We ran r²SCAN on Sn-119 Mossbauer data on SnVO2 (space group C2/m) and found that its Sn isomer shift δ (vs. CaSnO3 or SnO2) is 2.73 mm/s, its quadrupolar splitting for Sn is -1.56 mm/s, its Sn-site Vzz is 18.8 ×10²¹ V/m² and its asymmetry parameter of the electric field gradient at Sn is 0.13.
We ran r²SCAN on the 119Sn Mössbauer spectrum of Rb2MgSn (space group Cmcm) and found that its Sn isomer shift δ (vs. CaSnO3 or SnO2) is 2.07 mm/s, its quadrupolar splitting for Sn is -0.25 mm/s, its Sn-site Vzz is 2.70 ×10²¹ V/m² and its asymmetry parameter of the electric field gradient at Sn is 0.78.
When Sn-119 Mossbauer data on BaSrSnBr6 (space group P4_2nm) is calculated with r2SCAN+rVV10, the Sn isomer shift δ (vs. CaSnO3 or SnO2) is 4.25 mm/s, the quadrupolar splitting for Sn is 0.12 mm/s, the Sn-site Vzz is -1.40 ×10²¹ V/m² and the asymmetry parameter of the electric field gradient at Sn is 0.51.
We ran r²SCAN on Sn-119 Mossbauer data on Ca6In5Sn (space group Cmmm) and found that its Sn isomer shift δ (vs. CaSnO3 or SnO2) is 2.11 mm/s, its quadrupolar splitting for Sn is -0.30 mm/s, its Sn-site Vzz is 3.62 ×10²¹ V/m² and its asymmetry parameter of the electric field gradient at Sn is 0.15.
We ran r²SCAN on Sn-119 Mossbauer data on Pd2SnBi (space group Pbcm) and found that its Sn isomer shift δ (vs. CaSnO3 or SnO2) is 1.97 mm/s, its quadrupolar splitting for Sn is -0.44 mm/s, its Sn-site Vzz is 5.10 ×10²¹ V/m² and its asymmetry parameter of the electric field gradient at Sn is 0.55.
We ran r²SCAN on Sn-119 Mossbauer data on MnSnF4 (space group P-1) and found that its Sn isomer shift δ (vs. CaSnO3 or SnO2) is 3.83 mm/s, its quadrupolar splitting for Sn is 1.62 mm/s, its Sn-site Vzz is -19.1 ×10²¹ V/m² and its asymmetry parameter of the electric field gradient at Sn is 0.34.
When the 119Sn Mössbauer spectrum of Mg2Zn2Sn (space group Cmmm) is calculated with r²SCAN, the Sn isomer shift δ (vs. CaSnO3 or SnO2) is 2.23 mm/s, the quadrupolar splitting for Sn is -0.86 mm/s, the Sn-site Vzz is 10.4 ×10²¹ V/m² and the asymmetry parameter of the electric field gradient at Sn is 0.15.
We ran r2SCAN+rVV10 on Sn-119 Mossbauer data on In3SnI5 (space group P2_1/c) and found that its Sn isomer shift δ (vs. CaSnO3 or SnO2) is 3.90 mm/s, its quadrupolar splitting for Sn is 0.17 mm/s, its Sn-site Vzz is -1.84 ×10²¹ V/m² and its asymmetry parameter of the electric field gradient at Sn is 0.97.
When the 119Sn Mössbauer spectrum of SnNbSe2 (space group P63/mmc) is calculated with r²SCAN, the Sn isomer shift δ (vs. CaSnO3 or SnO2) is 3.12 mm/s, the quadrupolar splitting for Sn is -1.07 mm/s, the Sn-site Vzz is 12.9 ×10²¹ V/m² and the asymmetry parameter of the electric field gradient at Sn is 0.00.
When the 119Sn Mössbauer spectrum of SnIr3Te5 (space group P2/m) is calculated with r²SCAN, the Sn isomer shift δ (vs. CaSnO3 or SnO2) is 1.99 mm/s, the quadrupolar splitting for Sn is -2.13 mm/s, the Sn-site Vzz is 25.6 ×10²¹ V/m² and the asymmetry parameter of the electric field gradient at Sn is 0.09.
When the 119Sn Mössbauer spectrum of Li2PbSnBr6 (space group R3) is calculated with r2SCAN+rVV10, the Sn isomer shift δ (vs. CaSnO3 or SnO2) is 4.10 mm/s, the quadrupolar splitting for Sn is 0.26 mm/s, the Sn-site Vzz is -3.15 ×10²¹ V/m² and the asymmetry parameter of the electric field gradient at Sn is 0.00.
We ran r2SCAN+rVV10 on Sn-119 Mossbauer data on KBiSnBr6 (space group P4_2nm) and found that its Sn isomer shift δ (vs. CaSnO3 or SnO2) is 4.15 mm/s, its quadrupolar splitting for Sn is 0.19 mm/s, its Sn-site Vzz is -2.06 ×10²¹ V/m² and its asymmetry parameter of the electric field gradient at Sn is 0.79.
When the 119Sn Mössbauer spectrum of Rb2Mg3SnAs4 (space group Cm) is calculated with r2SCAN+rVV10, the Sn isomer shift δ (vs. CaSnO3 or SnO2) is 1.73 mm/s, the quadrupolar splitting for Sn is 0.76 mm/s, the Sn-site Vzz is -8.02 ×10²¹ V/m² and the asymmetry parameter of the electric field gradient at Sn is 0.94.